First-principles data

PBEsol predicts that EuNi3 in R-3m (remark: another spin order may be lower) has a total magnetization of 6.27 μB per formula unit. r2SCAN+rVV10 predicts that MgIn4ON4 in No. 36 has a total magnetization of 0.00 μB per formula unit. r²SCAN gives Cs4NiPtAs4 in No. 38 a total magnetization of 0.00 μB per formula unit. PBE gives BaAl2S4 in Cccm a total magnetization of 0.00 μB per formula unit. HSE06 predicts that MnGa2Se4 in I-4 has a total magnetization of 0.00 μB per formula unit. r2SCAN+D3 gives xenon dichloride in No. 139 a total magnetization of 0.00 μB per formula unit. r²SCAN predicts that ScTiN2 in No. 194 has a total magnetization of 0.00 μB per formula unit. LDA+U predicts that Sr2MnHgO2Se2 in No. 8 has a total magnetization of 0.00 μB per formula unit. r2SCAN+rVV10 predicts that TlLa2CuSe4 in No. 63 has a total magnetization of 0.00 μB per formula unit. r2SCAN+rVV10 predicts that KMo2S4 in No. 2 has a total magnetization of 0.00 μB per formula unit. r²SCAN gives Sn3GeO8 in No. 65 a total magnetization of 0.00 μB per formula unit. r²SCAN gives bismuth ferrite in No. 161 (remark: other calculations of this phase find no net moment) a total magnetization of 4.22 μB per formula unit.